Simulation summary

Compound & Symmetry & System & Functional & Remark & Result \\
\hline
Ba2GaBiSb & Pmmn & - & r2SCAN+rVV10 & - & mean atoms-in-molecules (AIM) charge on Ba 1.29 e; mean atoms-in-molecules (AIM) charge on Ga -0.17 e; mean atoms-in-molecules (AIM) charge on Bi -1.00 e; mean atoms-in-molecules (AIM) charge on Sb -1.42 e \\
B11 TiAg & P4/nmm & Cd substitutional on Ti (Cd_Ti), 1 out of 16 & r2SCAN+SOC & - & mean density of states in a window of roughly ±0.4 eV centred on E_F 0.551 states/eV per atom \\
ZrAgInSn & Pmmm & - & r2SCAN & metallic, and in good metals electrons carry most of the heat & κ_el at 300 K from the Wiedemann–Franz relation 47 W m-1 K-1; B/G ratio 2.42; longitudinal wave velocity 4.15 km s⁻¹; transverse sound velocity 2.14 km s⁻¹; mean sound velocity v_m 2.40 km s⁻¹; T_D 259 K; minimum lattice thermal conductivity κ_min 0.62 W m-1 K-1 \\
Y₂Cu₃ZnGa₄ & P4̄m2 & - & r2SCAN & - & electric field gradient V_zz at Y 3.92 ×10²¹ V/m²; EFG asymmetry parameter η at the Y site 0.18; electric field gradient V_zz at Zn -1.53 ×10²¹ V/m²; EFG asymmetry parameter η at the Zn site 0.00; unsigned quadrupole coupling constant (QCC) of Zn 4.51 MHz; position of the highest-frequency peak in the zinc NQR spectrum 1.35 MHz \\